Simulation summary

r2SCAN gives the Sc-Zr-Pd compound ScZr2Pd2 [P4/mbm] an Im ε_inter at ħω = 0.5 eV of 75, an Im ε_inter at ħω = 0.75 eV of 53, an Im ε_inter at ħω = 1 eV of 52, an Im ε_inter at ħω = 1.25 eV of 45, an Im ε_inter at ħω = 1.5 eV of 27 and an Im ε_inter at ħω = 2 eV of 19.

r2SCAN gives the bismuth cadmium hafnium oxide Bi2CdHfO6 [R3] a computed SOC-corrected minimum direct gap of 3.08 eV.

r2SCAN+rVV10 predicts that Fr4TiSe4 [I-42m] has a Se-site Vzz of 2.32 ×10²¹ V/m² and an asymmetry parameter of the electric field gradient at Se of 0.19.

r2SCAN gives Cu4MnS5 [I-4] a stiffness coefficient c16 of 7.7 GPa.

r2SCAN with HSE06 band edges gives Cl on the O site in magnesite (MgCO3) [R-3c] an emission FWHM at 300 K for hole capture in charge state 0 of 1.08 eV.

r2SCAN gives Al5P2Sb3 [R3m] a formation energy of -0.37 eV/atom.

HSE06 predicts that a neutral In vacancy defect in Y-Pt-In compound Y6PtIn2 [P-62m] (27-atom simulation cell, with respect to the elemental phases) (remark: doubtful: it includes the strain energy of another functional's geometry) has a formation energy of 2.64 eV.

PBEsol with spin-orbit coupling gives the calcium boride CaB6 [Pm-3m] a signed inversion gap at the PBEsol level (positive if normal, negative if inverted) of -0.22 eV.

r2SCAN+U gives NiSrP2O7 [P21/c] (temperature: 300 K) a 100 × F_cubic/F_harmonic at classical thermal displacements of 14, a percentage contribution of four-phonon processes to the scattering of heat-carrying phonons of 9 and a wave-like tunneling share of κL in percent of 15.

r2SCAN+U predicts that the lead magnesium nickel oxide PbMgNiO4 [Imma] has a me* along c of 0.31 m₀, an electron effective mass me* along the b direction of 0.33 m₀ and an electron effective mass along a of 0.36 m₀.

r2SCAN+U and HSE06 predicts that MnO2 [I4/m] has a highest LO frequency of the IR-active modes of 812 cm⁻¹.

HISS gives the neptunium palladium silicide NpPd2Si2 [I4/mmm] an electronic density of states near the Fermi level (within about 0.4 eV) of 0.442 states/eV per atom and a largest local spin magnetic moment μ_spin of 3.119 μB.